Computed values

With r2SCAN meta-GGA, we obtain for tetragonal Mn2FeGeN (#123) a cell volume V (5 atoms) of 61.10 Å³. Calculations on Ba7PbCl16 (Fm-3m) with GGA-PBEsol yield a unit cell volume of 2971 Å³ and a number of formula units Z of 4. With DFT-LDA, we obtain for AuAlGeSe4 (I-4) a cell volume (Z = 2) of 332.8 Å³. Calculations on rhombohedral ErNb3C4 (#166) with r2SCAN meta-GGA yield a conventional cell volume (hexagonal axes, Z = 3) of 289.4 Å³. With GGA-PBEsol, we obtain for monoclinic BaSnAs (#11) (remark: doubtful: it relaxed to a cell whose proportions differ from the given one's by over 8%) a unit cell volume of 188.4 Å³ and a number of atoms in the cell of 6. Calculations on rhombohedral Y6OsO12 (#148) with r2SCAN meta-GGA yield a cell volume V (hexagonal axes, Z = 3) of 768.4 Å³. With SevenNet-0 (machine-learned potential), we obtain for trigonal ZrSi7C8 (#156) a unit-cell volume (16 atoms) of 178.5 Å³ and a volume per atom of 11.16 Å³. Calculations on monoclinic K4Na4SiGe3As8 (#5) with GGA-PBE yield a volume of the conventional unit cell (40 atoms) of 1157 Å³ and a volume per atom of 28.93 Å³.